Computed values

compound & symmetry & theory & result \\
\hline
SbAs$_{3}$S$_{6}$ & Pc & r2SCAN+rVV10 & unit cell volume 486.0 Å³; number of atoms in the cell 20 \\
BaSrBiI (barium strontium bismuth iodide) & R3m & PET-OMat-S (machine-learned potential) & conventional cell volume (hexagonal axes, 12 atoms) 543.5 Å³ \\
CoFe$_{3}$O$_{6}$ (cobalt iron oxide) & Cm & HSE06 & volume of the unit cell 217.8 Å³; number of atoms in the cell 20 \\
intermetallic TaGa & P2$_{1}$/m & PBEsol & conventional cell volume 63.85 Å³; number of formula units Z 2 \\
Hf2Zr2NbN5 & Imm2 & r2SCAN & volume of the conventional unit cell 232.3 Å³; number of formula units Z 2 \\
Co$_{2}$ZrSi$_{2}$ (cobalt zirconium silicide) & I4/mmm & r2SCAN & unit cell volume (10 atoms) 132.8 Å³ \\
intermetallic ThPb & I4$_{1}$/amd & PBEsol & cell volume V (8 atoms) 235.5 Å³ \\
RuLaPO & P4/nmm & r2SCAN & unit cell volume (Z = 2) 139.3 Å³; volume per atom 17.41 Å³ \\
MgZnO$_{2}$ (magnesium zinc oxide) & P-6m2 & SevenNet-0 (machine-learned potential) & conventional cell volume 46.26 Å³; number of atoms in the cell 4; volume per atom 11.57 Å³ \\
Y$_{2}$Cu$_{3}$Si (yttrium copper silicide) & R-3m & LDA & unit cell volume (hexagonal axes, 18 atoms) 284.7 Å³; volume per atom 15.82 Å³ \\
Pd$_{3}$ZnO$_{6}$ (palladium zinc oxide) & Cmmm & PET-OMAD-S (machine-learned potential) & unit cell volume (Z = 2) 217.3 Å³ \\
Al$_{2}$In$_{3}$SbAs$_{4}$ & R3m & PBEsol & cell volume V (hexagonal axes, 30 atoms) 816.5 Å³ \\
La$_{2}$Ba$_{2}$N$_{3}$Br & R-3m & r2SCAN+rVV10 & unit cell volume (hexagonal axes) 547.9 Å³; number of formula units Z 3; volume per atom 22.83 Å³ \\
Zn$_{8}$S$_{4}$Se$_{3}$Te & Pm & Stillinger-Weber (force field) & cell volume V 354.5 Å³; number of formula units Z 1; volume per atom 22.16 Å³ \\
rock salt EuSe & Fm-3m & r2SCAN+rVV10 & unit cell volume 224.6 Å³; number of atoms in the cell 8; volume per atom 28.07 Å³ \\
B2 AlFe & - & PBE0 & cell volume V 26.90 Å³; number of formula units Z 1 \\
ErSi (erbium silicide) & Cmcm & optB88-vdW & unit-cell volume 167.6 Å³; number of formula units Z 4; volume per atom 20.95 Å³ \\
Cu2CdHg3Ga2Se8 & C2 & r2SCAN & volume of the conventional unit cell 814.8 Å³; number of atoms in the cell 32 \\
intermetallic TaNbW$_{2}$ & P2/m & r2SCAN+SOC & unit-cell volume 67.07 Å³; number of atoms in the cell 4 \\
Cd4Te3Se & P-43m & r2SCAN+rVV10 & cell volume 263.8 Å³; number of atoms in the cell 8 \\
Pd3CoS2Te2 & P3m1 & PBE & unit cell volume 147.1 Å³; number of atoms in the cell 8 \\
NaAlSe2 & I-42d & r2SCAN-L & volume of the unit cell 411.6 Å³; number of formula units Z 4; volume per atom 25.73 Å³ \\
alpha-Li2IrO3 & C2/m & r2SCAN & unit cell volume 214.3 Å³; number of formula units Z 4; volume per atom 8.930 Å³ \\
intermetallic GdCoGa$_{2}$ & Cmmm & r2SCAN & cell volume 291.8 Å³; number of formula units Z 4 \\
Hf$_{2}$N$_{2}$Se & P-3m1 & SevenNet-0+D3(BJ) (machine-learned potential) & unit cell volume 73.73 Å³; number of atoms in the cell 5; volume per atom 14.75 Å³ \\
NbGa$_{2}$PO$_{8}$ & P-4 & PBEsol & unit cell volume (Z = 1) 219.3 Å³ \\
kyanite (Al2SiO5) & P-1 & PET-MAD-S 1.6 (machine-learned potential) & volume of the unit cell 294.1 Å³; number of atoms in the cell 32; volume per atom 9.191 Å³ \\
Nb$_{2}$TaAcLa$_{2}$O$_{12}$ & Cc & r2SCAN & volume of the unit cell 999.4 Å³; number of atoms in the cell 72 \\
Bi$_{5}$SbS$_{3}$Te$_{6}$ & Cm & r2SCAN+D3(BJ) & volume of the unit cell (30 atoms) 959.5 Å³; volume per atom 31.98 Å³ \\
Zn$_{3}$SeTe$_{2}$ & P3m1 & Stillinger-Weber (force field) & unit cell volume (6 atoms) 158.9 Å³ \\
PtZrS$_{2}$Se$_{2}$ & P3m1 & rev-vdW-DF2 & conventional cell volume (6 atoms) 130.7 Å³; volume per atom 21.78 Å³ \\
Tl$_{2}$AsGeH & P2$_{1}$/m & r2SCAN+rVV10 & unit cell volume (Z = 2) 233.2 Å³ \\